DFT results

formula, space group, system, functional, result
CuCs2AsO4, P2_1/m, -, r2SCAN + spin-orbit coupling, valence spin splitting 0.00 meV; valence spin splitting coefficient α 0.00 eV Å; conduction spin splitting 0.00 meV; conduction spin splitting coefficient α 0.00 eV Å
MnTaO4, P2/c, "(11-1) surface, ending in O over O, O and MnTa", r2SCAN+U, moment within spheres of topmost atoms (Mn) 3.28 μB
MnCaF6, C2/m, -, r2SCAN+U shifted to the HSE06 gap, refractive index at long wavelengths 1.51; electronic permittivity 2.28; refractive index at 589 nm 1.53; birefringence at long wavelengths 0.002; birefringence at 589 nm 0.003; Abbe number 40
Zn3PBr2F, Pm, -, HSE06, calculated least direct gap 2.80 eV; calculated band gap with spin-orbit coupling 2.80 eV
Ta2FeS5, Cmcm, -, r2SCAN+rVV10, density 6.07 g/cm³
VLa2Te4, Pnma, -, r2SCAN+rVV10, volume 31.1 Å³ per atom
TlH2PO4, P-1, -, r2SCAN shifted to the HSE06 gap, refractive index at long wavelengths 1.72; electronic permittivity 2.96; refractive index at 589 nm 1.75; birefringence at long wavelengths 0.011; birefringence at 589 nm 0.013; Abbe number 40
Al6TaTi, P4/mmm, -, r2SCAN, plasma frequency 2.86 eV; rms Fermi velocity 4.47 ×10⁵ m/s; resistivity times mean free path 28.5 ×10⁻¹⁶ Ω m²; lowest plasma frequency 2.57 eV; highest plasma frequency 2.99 eV; resistivity times mean free path along best axis 26.4 ×10⁻¹⁶ Ω m²
La2CuAgAs2O2, P-4m2, -, r2SCAN, unscreened plasma energy of free electrons 2.98 eV; least unscreened plasma energy over polarisations 1.09 eV; lowest plasmon 1.48 eV; width of clear window above plasmon 0.65 eV; sunlight absorbed by an opaque piece 62 %; daylight through a 10 nm film 63 %
CrW2B2, P4/mbm, -, r2SCAN, log moment slope with log volume 12.7; hydrostatic bulk modulus 329 GPa
Ag2BiF6, Pmn21, -, HSE06, calculated band gap 0.00 eV
GaInZnTe4, I-4, electrons, HSE06 + spin-orbit coupling, Seebeck coefficient at 600 K (doping 1e+18 per cm³) -547 μV/K; Seebeck coefficient at 600 K (doping 1e+19 per cm³) -351 μV/K; Seebeck coefficient at 600 K (doping 1e+20 per cm³) -174 μV/K; Seebeck coefficient at 600 K (doping 1e+21 per cm³) -71 μV/K